1. monoclinic K5TeO6 (space group C2/m, monoclinic): r²SCAN saturation magnetic polarisation J_s 0.056 T, Fermi-level spin polarization -100 %
2. hexagonal Sc6PtSb2 (space group P-62m, hexagonal): r²SCAN saturation magnetic polarisation J_s 0.24 T, Fermi-level spin polarization 37 %